{"formula": "Ta2VW6As", "sg": "P4/nmm, no. 129", "xc": "r²SCAN", "density [g/cm³]": 16.39, "energy of cohesion [eV per atom]": 7.29, "DOS(EF) [per eV per atom]": 0.34}
{"formula": "LiSrBi", "sg": "P63/mmc", "xc": "r2SCAN+rVV10", "density [g/cm³]": 5.76, "energy above the lowest-energy combination of other phases [meV/atom]": 12, "energy of cohesion [eV per atom]": 3.04}
{"formula": "Ca3CoFe8O16", "sg": "R3m, no. 160", "xc": "r²SCAN", "density [g/cm³]": 4.46, "energy above the lowest-energy combination of other phases [meV/atom]": 102, "energy of cohesion [eV per atom]": 5.25}
{"formula": "Ba2PbFeO6", "sg": "I4mm", "xc": "r²SCAN", "density [g/cm³]": 7.42, "energy of cohesion [eV per atom]": 4.90}
{"formula": "NaLiBa2H6", "sg": "Fm-3m, no. 225", "xc": "r²SCAN", "density [g/cm³]": 3.71, "energy above the lowest-energy combination of other phases [meV/atom]": 13, "energy of cohesion [eV per atom]": 2.62}
{"formula": "Rb2Cd2Br5Cl", "sg": "P4/m", "xc": "PBEsol", "density [g/cm³]": 4.45}
{"formula": "RbNaGe2O3", "sg": "R32", "xc": "r²SCAN", "density [g/cm³]": 3.80, "energy of cohesion [eV per atom]": 4.15}
{"formula": "CrTiO4", "sg": "I41/a, no. 88", "xc": "r2SCAN+U", "density [g/cm³]": 4.56, "energy above the lowest-energy combination of other phases [meV/atom]": 50, "DOS(EF) [per eV per atom]": 0.04}
{"formula": "MgTe", "sg": "P63/mmc", "expt.": "MgTe (phase not stated): cohesive energy = 132 kcal/mol (four-coordinate structure); MgTe (wurtzite, P63mc): density = 3.85 g/cm³", "xc": "r2SCAN+rVV10", "density [g/cm³]": 4.01, "energy of cohesion [eV per atom]": 3.10}
{"formula": "Y2Mo3Si4", "sg": "P21/c, no. 14", "xc": "PBE", "density [g/cm³]": 6.31, "energy above the lowest-energy combination of other phases [meV/atom]": 5, "energy of cohesion [eV per atom]": 5.73, "DOS(EF) [per eV per atom]": 0.40}
{"formula": "WOsSn", "sg": "F-43m, no. 216", "xc": "r²SCAN", "density [g/cm³]": 14.27, "energy above the lowest-energy combination of other phases [meV/atom]": 189, "energy of cohesion [eV per atom]": 6.28}
{"formula": "Ca3UO6", "sg": "P21/c, no. 14", "xc": "r2SCAN+U", "density [g/cm³]": 5.34, "energy above the lowest-energy combination of other phases [meV/atom]": 25}
{"formula": "YPdAs", "sg": "Pnma, no. 62", "xc": "r²SCAN", "density [g/cm³]": 7.78, "energy above the lowest-energy combination of other phases [meV/atom]": -1, "energy of cohesion [eV per atom]": 5.00, "DOS(EF) [per eV per atom]": 0.02}
{"formula": "Ca3CdCr8O16", "sg": "P-4m2, no. 115", "xc": "r2SCAN+U", "density [g/cm³]": 4.60, "energy above the lowest-energy combination of other phases [meV/atom]": 48}
{"formula": "NaBaNiH3", "sg": "P63/mmc, no. 194", "xc": "r²SCAN", "density [g/cm³]": 4.26, "energy above the lowest-energy combination of other phases [meV/atom]": 43, "energy of cohesion [eV per atom]": 2.83}
{"formula": "ThGa2", "sg": "P6/mmm", "xc": "r²SCAN", "density [g/cm³]": 9.27, "energy above the lowest-energy combination of other phases [meV/atom]": 6, "energy of cohesion [eV per atom]": 4.61, "DOS(EF) [per eV per atom]": 0.19}